Simulation summary

According to r²SCAN+rVV10, Zn2InOF5 (space group Cmm2) has a total magnetic moment of 0.00 μB per formula unit. At the PBE+U level, rhombohedral Ag₂Mn₃VO₈ (space group R3̄m) (remark: another spin order may be lower) shows a total magnetic moment of 12.00 μB per formula unit. According to r²SCAN, Ga2ZrO3 (space group P21/c) has a total magnetic moment of 0.00 μB per formula unit. According to MVS, monoclinic MnFe₂C (space group P2₁/c) (remark: another spin order may be lower) has a total magnetic moment of 6.83 μB per formula unit. According to r²SCAN, monoclinic SrCa₃Hf₄O₁₂ (space group Pm) has a total magnetic moment of 0.00 μB per formula unit. At the r²SCAN level, orthorhombic LiZn₄GaO₆ (space group C222) shows a total magnetic moment of 0.00 μB per formula unit. At the v2-sregTM level, cubic FeAu₂Ga (space group Fm3̄m) (remark: not the ground state) shows a total magnetic moment of 3.00 μB per formula unit. According to r²SCAN, CuReO4 (space group C2) has a total magnetic moment of 0.00 μB per formula unit. According to r²SCAN+U, rock-salt VO (space group Fm3̄m) (remark: in its own antiferromagnetic order) has a total magnetic moment of 0.00 μB per formula unit. According to r²SCAN+rVV10, tetragonal PdHg₂ (space group P4/mmm) has a total magnetic moment of 0.00 μB per formula unit. At the r²SCAN level, monoclinic CrIr₂Ag (space group C2/m) shows a total magnetic moment of 0.19 μB per formula unit. According to r²SCAN+rVV10, orthorhombic Cs₃PdO₂ (space group Pnnm) has a total magnetic moment of 0.00 μB per formula unit. At the r²SCAN level, Heusler Ni₂TiGa (space group Fm3̄m) shows a total magnetic moment of 0.00 μB per formula unit. At the r²SCAN level, tetragonal TiCoH₅ (space group P4/mmm) shows a total magnetic moment of 0.00 μB per formula unit. According to r²SCAN+rVV10, Ba2AgBiO6 (space group Fm-3m) has a total magnetic moment of 0.00 μB per formula unit. According to PBE, rhombohedral Li₃Ni₃TeO₈ (space group R3̄m) (remark: another spin order may be lower) has a total magnetic moment of 5.00 μB per formula unit.